Computed values

We ran r2SCAN meta-GGA on Pd3Ge (Pnma, no. 62) and found that its Pd 4d contribution to N(EF) in states per eV per Pd atom is 0.14, its Ge 4s contribution to N(EF) in states per eV per Ge atom is 0.048 and its Ge 4p contribution to N(EF) in states per eV per Ge atom is 0.18. When Co4RhIr3 (C2/m, no. 12) is calculated with r2SCAN meta-GGA, the Co 3d contribution to N(EF) in states per eV per Co atom is 1.03, the Rh 4d contribution to N(EF) in states per eV per Rh atom is 0.86 and the Ir 5d contribution to N(EF) in states per eV per Ir atom is 0.97. We ran r2SCAN meta-GGA on SrLaAgSi3 (Fmmm, no. 69) and found that its Sr 4d contribution to N(EF) in states per eV per Sr atom is 0.70, its La 5d contribution to N(EF) in states per eV per La atom is 0.97, its La 4f contribution to N(EF) in states per eV per La atom is 0.089, its Ag 4d contribution to N(EF) in states per eV per Ag atom is 0.049 and its Si 3p contribution to N(EF) in states per eV per Si atom is 0.20. We ran r2SCAN meta-GGA on CrPd4 (I4/m, no. 87) and found that its Cr 3d contribution to N(EF) in states per eV per Cr atom is 1.37 and its Pd 4d contribution to N(EF) in states per eV per Pd atom is 0.78. We ran r2SCAN meta-GGA on Sc5VRu6 (Cmmm, no. 65) and found that its Sc 3d contribution to N(EF) in states per eV per Sc atom is 0.39, its V 3d contribution to N(EF) in states per eV per V atom is 0.97 and its Ru 4d contribution to N(EF) in states per eV per Ru atom is 0.52. When LaW2B6 (Immm, no. 71) is calculated with r2SCAN meta-GGA, the La 5d contribution to N(EF) in states per eV per La atom is 0.15, the La 4f contribution to N(EF) in states per eV per La atom is 0.17, the W 5d contribution to N(EF) in states per eV per W atom is 0.61 and the B 2p contribution to N(EF) in states per eV per B atom is 0.12. When Sc6PdP2S3 (C2/m, no. 12) is calculated with r2SCAN meta-GGA, the Sc 3d contribution to N(EF) in states per eV per Sc atom is 0.71, the Pd 4d contribution to N(EF) in states per eV per Pd atom is 0.098, the P 3p contribution to N(EF) in states per eV per P atom is 0.053 and the S 3p contribution to N(EF) in states per eV per S atom is 0.046. When Sb2Br9 (P-3m1, no. 164) is calculated with r²SCAN+rVV10, the Sb 5s contribution to N(EF) in states per eV per Sb atom is 0.15, the Sb 5p contribution to N(EF) in states per eV per Sb atom is 0.074 and the Br 4p contribution to N(EF) in states per eV per Br atom is 0.27. When Y3Rh5B2 (P4/mbm) is calculated with r2SCAN meta-GGA, the Y 4d contribution to N(EF) in states per eV per Y atom is 0.32, the Rh 4d contribution to N(EF) in states per eV per Rh atom is 0.28 and the B 2p contribution to N(EF) in states per eV per B atom is 0.24. When Ba5Si (C2/m) is calculated with r2SCAN meta-GGA, the Ba 5d contribution to N(EF) in states per eV per Ba atom is 0.49 and the Si 3p contribution to N(EF) in states per eV per Si atom is 0.32. When Zr8C2N (C2/m, no. 12) is calculated with r2SCAN meta-GGA, the Zr 4d contribution to N(EF) in states per eV per Zr atom is 0.69, the C 2p contribution to N(EF) in states per eV per C atom is 0.12 and the N 2p contribution to N(EF) in states per eV per N atom is 0.057. We ran r2SCAN meta-GGA on Ta6WFe5 (Cmmm, no. 65) and found that its Ta 5d contribution to N(EF) in states per eV per Ta atom is 0.53, its W 5d contribution to N(EF) in states per eV per W atom is 0.43 and its Fe 3d contribution to N(EF) in states per eV per Fe atom is 0.65. We ran r2SCAN meta-GGA on CaPt3Al5 (Pnma, no. 62) and found that its Ca 3d contribution to N(EF) in states per eV per Ca atom is 0.34, its Pt 5d contribution to N(EF) in states per eV per Pt atom is 0.16 and its Al 3p contribution to N(EF) in states per eV per Al atom is 0.30. When Pd3Pt2Sb (Cmmm, no. 65) is calculated with r2SCAN meta-GGA, the Pd 4d contribution to N(EF) in states per eV per Pd atom is 0.55, the Pt 5d contribution to N(EF) in states per eV per Pt atom is 0.69, the Sb 5s contribution to N(EF) in states per eV per Sb atom is 0.13 and the Sb 5p contribution to N(EF) in states per eV per Sb atom is 0.25. When HfRhAl5 (P4/mmm) is calculated with r2SCAN meta-GGA, the Hf 5d contribution to N(EF) in states per eV per Hf atom is 0.61, the Rh 4d contribution to N(EF) in states per eV per Rh atom is 0.24 and the Al 3p contribution to N(EF) in states per eV per Al atom is 0.17. When Zr3NiPdAuZn3 (P-6, no. 174) is calculated with r2SCAN meta-GGA, the Zr 4d contribution to N(EF) in states per eV per Zr atom is 1.11, the Ni 3d contribution to N(EF) in states per eV per Ni atom is 0.48, the Pd 4d contribution to N(EF) in states per eV per Pd atom is 0.13, the Au 5d contribution to N(EF) in states per eV per Au atom is 0.077 and the Zn 3d contribution to N(EF) in states per eV per Zn atom is 0.010. We ran r2SCAN meta-GGA on Mg5Zn6Al (Immm, no. 71) and found that its Zn 3d contribution to N(EF) in states per eV per Zn atom is 0.006 and its Al 3p contribution to N(EF) in states per eV per Al atom is 0.30. We ran r2SCAN meta-GGA on LaNi2Ga2 (P4/nmm, no. 129) and found that its La 5d contribution to N(EF) in states per eV per La atom is 0.78, its La 4f contribution to N(EF) in states per eV per La atom is 0.080, its Ni 3d contribution to N(EF) in states per eV per Ni atom is 0.57, its Ga 4s contribution to N(EF) in states per eV per Ga atom is 0.050 and its Ga 4p contribution to N(EF) in states per eV per Ga atom is 0.56. When Sc2PtSi3 (Fmmm, no. 69) is calculated with r2SCAN meta-GGA, the Sc 3d contribution to N(EF) in states per eV per Sc atom is 0.89, the Pt 5d contribution to N(EF) in states per eV per Pt atom is 0.20 and the Si 3p contribution to N(EF) in states per eV per Si atom is 0.14. We ran r2SCAN meta-GGA on Fe5Ni6Ir (Immm, no. 71) and found that its Fe 3d contribution to N(EF) in states per eV per Fe atom is 0.56, its Ni 3d contribution to N(EF) in states per eV per Ni atom is 0.41 and its Ir 5d contribution to N(EF) in states per eV per Ir atom is 0.65. We ran r2SCAN meta-GGA on La2Pd4InGa (P-3m1, no. 164) and found that its La 5d contribution to N(EF) in states per eV per La atom is 0.57, its La 4f contribution to N(EF) in states per eV per La atom is 0.075, its Pd 4d contribution to N(EF) in states per eV per Pd atom is 0.16, its In 5s contribution to N(EF) in states per eV per In atom is 0.044, its In 5p contribution to N(EF) in states per eV per In atom is 0.66 and its Ga 4s contribution to N(EF) in states per eV per Ga atom is 0.039. When MnPt3 (I4/mmm) is calculated with r2SCAN meta-GGA, the Mn 3d contribution to N(EF) in states per eV per Mn atom is 0.16 and the Pt 5d contribution to N(EF) in states per eV per Pt atom is 0.70. We ran r2SCAN meta-GGA on WNi6Rh (I4/mmm, no. 139) and found that its W 5d contribution to N(EF) in states per eV per W atom is 0.79, its Ni 3d contribution to N(EF) in states per eV per Ni atom is 1.07 and its Rh 4d contribution to N(EF) in states per eV per Rh atom is 0.34. We ran r2SCAN meta-GGA on RhIr6Pt (P4/mmm) and found that its Rh 4d contribution to N(EF) in states per eV per Rh atom is 0.94, its Ir 5d contribution to N(EF) in states per eV per Ir atom is 1.11 and its Pt 5d contribution to N(EF) in states per eV per Pt atom is 0.74.